DFT results

Formula & Space group & Functional & Remark & Result \\
\hline
Mn$_{3}$Pt$_{2}$ & P4/mmm, #123 & OFR2 & not the ground state; doubtful & total spin moment 9.2 μB per formula unit \\
BaMnPuSe$_{4}$ & P2$_{1}$/m, #11 & r²SCAN+rVV10 & - & net magnetic moment 0.00 μB per formula unit \\